NbRhPdAu (space group I-4m2) / DFT (r2SCAN) / zz component of the Nb electric-field-gradient tensor in its principal axis system -1.27 ×10²¹ V/m² / (Vxx − Vyy)/Vzz at the Nb site 0.00 / Nb NQCC (absolute value) 9.84 MHz / Nb NQR frequency ν_NQR (highest line) 1.64 MHz / zz component of the Rh electric-field-gradient tensor in its principal axis system 0.71 ×10²¹ V/m² / (Vxx − Vyy)/Vzz at the Rh site 0.00
C18H16N2O4 (space group P-1) / r2SCAN+rVV10 / zz component of the N electric-field-gradient tensor in its principal axis system -7.67 ×10²¹ V/m² / (Vxx − Vyy)/Vzz at the N site 0.18 / N NQCC (absolute value) 3.79 MHz / N NQR frequency ν_NQR (highest line) 3.01 MHz
K2AgTaTe4 (space group Fddd) / r2SCAN+rVV10 / zz component of the K electric-field-gradient tensor in its principal axis system 0.48 ×10²¹ V/m² / (Vxx − Vyy)/Vzz at the K site 0.34 / K NQCC (absolute value) 0.706 MHz / K NQR frequency ν_NQR (highest line) 0.360 MHz / zz component of the Ag electric-field-gradient tensor in its principal axis system -4.09 ×10²¹ V/m² / (Vxx − Vyy)/Vzz at the Ag site 0.21
Sc6RuSn2 (space group P-62m) / DFT (r2SCAN) / zz component of the Ru electric-field-gradient tensor in its principal axis system 8.24 ×10²¹ V/m² / (Vxx − Vyy)/Vzz at the Ru site 0.00 / Ru NQCC (absolute value) 91.7 MHz / Ru NQR frequency ν_NQR (highest line) 27.5 MHz / zz component of the Sn electric-field-gradient tensor in its principal axis system 4.68 ×10²¹ V/m² / (Vxx − Vyy)/Vzz at the Sn site 0.00